First-principles data

- tetragonal AuH5Rb2 in I4mm, tetragonal, +2.4% biaxial strain in the (001) plane: HSE06 softest optical mode frequency at q = 0 (negative if unstable) 57.94 cm^-1
- tetragonal MgNbSb in P4/nmm, tetragonal: HSE06 softest optical mode frequency at q = 0 (negative if unstable) 83.57 cm^-1
- rhombohedral FeKLu2O6 in R-3, rhombohedral: r2SCAN softest optical mode frequency at q = 0 (negative if unstable) 74.67 cm^-1
- tetragonal Al2AsGaP2 in I-4m2, tetragonal: PBEsol softest optical mode frequency at q = 0 (negative if unstable) 92.12 cm^-1, ε∞ (isotropic average) 9.524, directionally averaged long-wavelength refractive index 3.086